Computed values

r2SCAN+rVV10 run on BiInTe in Pnma finished: volume = 34.5 Å³ per atom
r²SCAN run on Ga3Al13 in Amm2 (remark: metallic, and in good metals electrons carry most of the heat) finished: bulk over shear modulus = 3.09, longitudinal sound speed = 5.83 km/s, transverse sound speed = 2.77 km/s, mean sound speed = 3.12 km/s, Debye temperature = 368 K, minimum lattice thermal conductivity = 0.99 W/(m K)
r²SCAN run on Cs4Rb2Zn2O5 in Cm finished: hole mass (at 7° from [101]) = 3.5 m_e, hole mass (along b) = 14 m_e, hole mass (at 9° from [10−1]) = 49 m_e
r2SCAN+U+rVV10 run on HgMnI3 in P-1 finished: energy above hull = 65 meV/atom, density = 5.56 g/cm³, formation energy with spin-orbit coupling = -0.547 eV/atom